Calculated properties

When Rb2CuCoCl6 (C2/m) is calculated with r²SCAN+U shifted to the HSE06 gap, the static index of refraction (electronic only) is 1.96, the high-frequency dielectric constant is 3.86, the refractive index at 589 nm is 2.23, the static electronic birefringence is 0.197, the Δn(589 nm) is 0.393 and the direct absorption edge (α = 1 μm⁻¹) is 2.38 eV.
When VMoNi (P4/nmm, No. 129) is calculated with DFT (r2SCAN), the V 3d partial density of states at the Fermi level per eV per V atom is 1.00, the Mo 4d partial density of states at the Fermi level per eV per Mo atom is 0.29 and the Ni 3d partial density of states at the Fermi level per eV per Ni atom is 0.45.
When Fe2InSnO6 (P1, No. 1) is calculated with r²SCAN+U, the valence band effective density of states Nv at 300 K is 1.3e+21 cm⁻³, the E(VB) − E(VB−1) in the spin channel of the valence-band maximum is 1.70 eV and the separation of the valence-band edges of the two spin channels is 1.02 eV.
We ran DFT (r2SCAN) on Cr2VS4 (Cm, No. 8) and found that its upper limit of the phonon spectrum is 381 1/cm, its highest Γ-point LO phonon wavenumber is 381 1/cm, its phonon band center is 249 1/cm, its Debye characteristic temperature from the first moment of the phonon spectrum is 477 K, its widest phononic band gap is 0 1/cm and its zero-point energy (ZPE) is 46.3 meV atom⁻¹.